First-principles data

hexagonal SrZn (P6_3/mmc) / r2SCAN / total spin moment: 0.00 μB/formula unit
CaNiGe2 (Cmcm) / r2SCAN / total spin moment: 0.00 μB/formula unit
hexagonal DyCuSi (P6_3/mmc) / r2SCAN (remark: 4f moments left out) / total spin moment: 0.00 μB/formula unit
orthorhombic Sc2InN3 (Cmc2_1) / r2SCAN / total spin moment: 0.00 μB/formula unit
BiGaO3 (Cm) / HSE06+D3 / total spin moment: 0.00 μB/formula unit
Ba(OH)Br (Pnma) / r2SCAN+rVV10 / total spin moment: 0.00 μB/formula unit
tetragonal ThMg2TlP2N (P4/nmm) / r2SCAN+rVV10 / total spin moment: 0.00 μB/formula unit
ZnBeSi2O6 (C222) / r2SCAN / total spin moment: 0.00 μB/formula unit
rhombohedral LiTi6N7 (R-3) / r2SCAN / total spin moment: 0.00 μB/formula unit
Cs2NaTiF6 (R-3m) / PBE / total spin moment: 1.0 μB/formula unit
tetragonal NaCo2SbO4 (P4/nmm) / PBE+U / total spin moment: 0.00 μB/formula unit
tetragonal Y2Mg3 (P4/mmm) / r2SCAN / total spin moment: 0.02 μB/formula unit